Computed values

compound  symmetry  theory  result  lab value
Sr2SnSbAs  P21/m  r2SCAN+rVV10 shifted to the HSE06 gap  refractive index n (λ → ∞) 3.19; high-frequency dielectric constant 10.1; refractive index at 589 nm 4.20; long-wavelength birefringence 0.466; birefringence Δn at 589 nm 1.298; absorption threshold for vertical transitions at α = 1 μm⁻¹ 1.20 eV  -
Cs₃KPo₂  No. 115  r2SCAN+rVV10 shifted to the HSE06 gap  refractive index n (λ → ∞) 1.98; high-frequency dielectric constant 3.92; refractive index at 589 nm 2.17; long-wavelength birefringence 0.001; birefringence Δn at 589 nm 0.003; absorption threshold for vertical transitions at α = 1 μm⁻¹ 2.54 eV  -
Mg3CdPo4  P-43m  r2SCAN+rVV10 shifted to the HSE06 gap  refractive index n (λ → ∞) 2.65; high-frequency dielectric constant 7.01; refractive index at 589 nm 2.96; absorption threshold for vertical transitions at α = 1 μm⁻¹ 1.46 eV; computed absorption onset energy minus bandgap 0.03 eV; absorption threshold for vertical transitions at α = 10 μm⁻¹ 2.59 eV  -
BiVO₄  No. 5  r2SCAN shifted to the HSE06 gap with spin–orbit coupling  refractive index n (λ → ∞) 2.15; high-frequency dielectric constant 4.62; refractive index at 589 nm 2.22; long-wavelength birefringence 0.216; birefringence Δn at 589 nm 0.243; Abbe no. 21  BiVO4 (phase not stated): refractive index 2.45 (at 670 nm, mean index)
K₄As₂O₇  No. 15  r2SCAN shifted to the HSE06 gap  refractive index n (λ → ∞) 1.57; high-frequency dielectric constant 2.46; refractive index at 589 nm 1.58; long-wavelength birefringence 0.020; birefringence Δn at 589 nm 0.020; Abbe no. 53  -
C₁₆H₂₄Cl₂N₂O₄  No. 2  r2SCAN+rVV10 shifted to the HSE06 gap  refractive index n (λ → ∞) 1.77; high-frequency dielectric constant 3.13; refractive index at 589 nm 1.84; long-wavelength birefringence 0.362; birefringence Δn at 589 nm 0.485; absorption threshold for vertical transitions at α = 1 μm⁻¹ 2.64 eV  -
Cs₂Sc₂US₆  No. 12  r2SCAN+rVV10 shifted to the HSE06 gap  refractive index n (λ → ∞) 2.13; high-frequency dielectric constant 4.55; refractive index at 589 nm 2.23; long-wavelength birefringence 0.157; birefringence Δn at 589 nm 0.212; absorption threshold for vertical transitions at α = 1 μm⁻¹ 2.63 eV  -
Ca₂YW₂O₈(AsO₄)  No. 88  r2SCAN shifted to the HSE06 gap  refractive index n (λ → ∞) 1.96; high-frequency dielectric constant 3.84; refractive index at 589 nm 2.00; long-wavelength birefringence 0.056; birefringence Δn at 589 nm 0.061; Abbe no. 40  refractive index 1.92 (paraniite-(Y), single crystal, at 589 nm, along c)
Cs3NbSe4  Pnma  r2SCAN+rVV10 shifted to the HSE06 gap  refractive index n (λ → ∞) 2.14; high-frequency dielectric constant 4.58; refractive index at 589 nm 2.31; long-wavelength birefringence 0.021; birefringence Δn at 589 nm 0.028; Abbe no. 7.6  -
C₁₁H₁₈N₆  No. 2  r2SCAN+rVV10 shifted to the HSE06 gap  refractive index n (λ → ∞) 1.68; high-frequency dielectric constant 2.83; refractive index at 589 nm 1.70; long-wavelength birefringence 0.111; birefringence Δn at 589 nm 0.119; Abbe no. 48  -
NaU(SO4)2·H2O  P3221  r2SCAN+U shifted to the HSE06 gap  refractive index n (λ → ∞) 1.65; high-frequency dielectric constant 2.72; refractive index at 589 nm 1.67; long-wavelength birefringence 0.021; birefringence Δn at 589 nm 0.019; Abbe no. 42  -
SrZrBr₆  No. 12  r2SCAN+rVV10 shifted to the HSE06 gap  refractive index n (λ → ∞) 1.95; high-frequency dielectric constant 3.80; refractive index at 589 nm 2.03; long-wavelength birefringence 0.033; birefringence Δn at 589 nm 0.042; Abbe no. 16  -